Computed values

crystal, space group, theory, remark, result, lab value
HfPt3, Pmmn, r2SCAN, -, density 19.57 g/cm³; energy above competing phases 86 meV/atom; cohesive energy 6.92 eV/atom; states at Fermi level 0.30 per eV per atom, -
HfNbO4, P21/c, r2SCAN, -, density 7.55 g/cm³; energy above competing phases 90 meV/atom; cohesive energy 7.24 eV/atom; states at Fermi level 0.13 per eV per atom, -
Sn5MgN4, No. 164, r²SCAN+rVV10, -, density 6.94 g/cm³; energy above competing phases 74 meV/atom; cohesive energy 3.99 eV/atom; states at Fermi level 0.15 per eV per atom, -
Mn4Si3, I-43d, r2SCAN, -, density 5.41 g/cm³; energy above competing phases 198 meV/atom; cohesive energy 4.01 eV/atom; states at Fermi level 0.51 per eV per atom, -
glassy In26.5W6Mg4.9O62.6, -, r²SCAN+rVV10, a learned potential made the glass, density 6.69 g/cm³, -
Fe4Rh2GaSi, P-4m2, r2SCAN, -, density 8.84 g/cm³, -
Sn3YSb4, No. 221, r2SCAN, -, density 6.503 g/cm³; mean distance to the nearest neighbour 3.099 Å; lattice constant a 6.197 Å; mean distance from Sn to its 6 nearest neighbours 3.099 Å; mean distance from Y to its 6 nearest neighbours 3.099 Å, -
ZnNi2O5, No. 12, r2SCAN, -, density 5.14 g/cm³; energy above competing phases 140 meV/atom; cohesive energy 4.10 eV/atom; states at Fermi level 0.12 per eV per atom, -
lanthanum oxide fluoride, No. 129, r²SCAN+rVV10, -, density 6.13 g/cm³; energy above competing phases 19 meV/atom; cohesive energy 6.84 eV/atom, LaOF (phase not stated): density = 6.02 g/cm³
GaInNSb, No. 31, r2SCAN, -, density 6.802 g/cm³; mean distance to the nearest neighbour 2.249 Å; lattice constant a 3.218 Å; lattice constant b 9.119 Å; lattice constant c 5.329 Å; mean distance from the N site to its 4 nearest neighbours 2.048 Å, -
Al3MgO, No. 129, r2SCAN, -, density 2.94 g/cm³; energy above competing phases 58 meV/atom; cohesive energy 4.20 eV/atom; states at Fermi level 0.24 per eV per atom, -
Al2V3O, No. 213, PBEsol, -, density 5.20 g/cm³; energy above competing phases 153 meV/atom; states at Fermi level 0.77 per eV per atom, -